Computed values

Lu3AsS2 (P-3m1); r2SCAN+SOC; cell volume (Z = 1) 122.5 Å³
GdY2Zn6Al6 (Fmmm); DFT-HSE06; unit-cell volume 1115 Å³; number of atoms in the cell 60
PbHg2ZnTe4 (Pmm2); optB86b-vdW; cell volume 289.5 Å³; number of atoms in the cell 8; volume per atom 36.19 Å³
SrNiF6 (R-3m); PET-MAD-S 1.6 (machine-learned potential); unit cell volume (hexagonal axes) 291.5 Å³; number of atoms in the cell 24
LiPdAl2 (Fm-3m); DFT-r2SCAN; cell volume (Z = 4) 224.2 Å³
Al2GaN2As (P3m1); DFT-HSE06; unit-cell volume (Z = 1) 83.04 Å³; volume per atom 13.84 Å³
ZnHfZrN3 (Cm); DFT-r2SCAN; unit cell volume (Z = 4) 320.2 Å³
La5SbTe4 (I4/mmm); r2SCAN+rVV10; conventional cell volume 678.6 Å³; number of formula units Z 2; volume per atom 33.93 Å³
UAs (P6_3/mmc); DFT-HSE06; cell volume V (4 atoms) 129.7 Å³
Zn3Si (Pmm2); DFT-HSE06; unit cell volume (4 atoms) 62.73 Å³
NaInSe2 (R-3m); DFT-HSE06; cell volume (hexagonal axes, Z = 3) 289.6 Å³
Li3SbS4 (P-43m); PET-OMAD-S (machine-learned potential); cell volume V 169.2 Å³; number of formula units Z 1; volume per atom 21.15 Å³